| crystal | space group | case | method | remark | E_surf [J m-2] |
|---|---|---|---|---|---|
| orthorhombic Ni3Sn2(101) slab | - | spin-unpolarized | r2SCAN | - | 1.42 |
| TaWCN | P-6m2 | (11-20) surface, 4.4 Å film | optB88-vdW | doubtful: it includes the strain energy of another functional's geometry | 3.47 |
| tetragonal CoGa2N3(001) slab | P-4m2 | - | r2SCAN | - | 1.76 |
| monoclinic HfO4Ti(110) slab | P2/c | - | r2SCAN | perhaps lowered by a distortion | 1.42 |
| tetragonal OsSb5Ti10(100) slab | I422 | - | r2SCAN | - | 1.51 |
| AgCu2PSe4 | I-4 | (102) surface | r2SCAN+rVV10 | may be polar | 0.44 |
| monoclinic Ge2Sb2Te5(010) slab | Cm | Ge2Sb2Te5-terminated, with Ge2Sb2Te5 beneath | r2SCAN+rVV10 | - | 0.32 |
| rhombohedral Fe3GeSn(10-11) slab | R-3m | - | r2SCAN | - | 1.21 |
| orthorhombic SSeTl2(100) slab | Fmmm | - | r2SCAN+rVV10 | - | 0.31 |
| rhombohedral Ag3Bi2K3(0001) slab | R-3m | - | r2SCAN | - | 0.21 |
| monoclinic Co2Pt(100) slab | C2/m | slab thickness = 7.7 Å | EAM (force field) | - | 2.78 |
| orthorhombic CaO4Sr3(001) slab | Imm2 | - | r2SCAN | - | 0.70 |
| trigonal O2SScY(01-11) slab | P3m1 | - | r2SCAN | - | 0.73 |
| Ho2MgGeO6 | P21/c | (010) surface | r2SCAN | - | 1.54 |
| monoclinic Ir2Lu5(001) slab | C2/c | slab thickness = 10.4 Å | HSE06 | doubtful: it includes the strain energy of another functional's geometry | 1.33 |
| orthorhombic Ag2BaS4Sn(001) slab | I222 | Ag-terminated, with 2 S beneath | r2SCAN | - | 0.32 |
| monoclinic Ag2F8Mg(011) slab | P21/c | F-terminated, with F (out of AgF), Ag (out of AgF), F and F beneath | r2SCAN | - | 0.31 |
| Ga4TiO8 | C2/m | (20-1) surface | r2SCAN | - | 0.85 |
| tetragonal Mn2NdSiSn(103) slab | I4mm | - | r2SCAN | - | 0.97 |
| rhombohedral Cu3O8Sc4(0001) slab | R-3m | - | r2SCAN | - | 0.96 |
| tetragonal CaIrNiP2(100) slab | I-4m2 | slab thickness = 7.9 Å | optB88-vdW | - | 1.28 |
| orthorhombic Ca2MgO3(100) slab | Immm | slab thickness = 9.7 Å | rigid-ion Morse (force field) | - | 1.50 |
| K4AgAsSe | R3m | (10-14) surface | r2SCAN+rVV10 | may be polar | 0.35 |
| Sr2Pt | Fm-3m | (111) surface | r2SCAN+rVV10 | - | 0.60 |